Computed values

Q: What does r²SCAN give for an isolated Cu solute atom in B2HfNb [No. 63]?
A: The solution enthalpy ΔH_sol of copper is 1.84 eV, the heat of solution of copper at its solubility limit is 2.30 eV, the lattice volume change per dissolved copper atom is 9.8 Å^3 and the ΔH_sol(saturation) − ΔH_sol(elemental reference) is 0.46 eV.

Q: What does r²SCAN give for an isolated Cu solute atom in Co2Ni3U [No. 160]?
A: The solution enthalpy ΔH_sol of copper is -0.13 eV, the heat of solution of copper at its solubility limit is -0.08 eV, the lattice volume change per dissolved copper atom is 0.5 Å^3 and the ΔH_sol(saturation) − ΔH_sol(elemental reference) is 0.05 eV.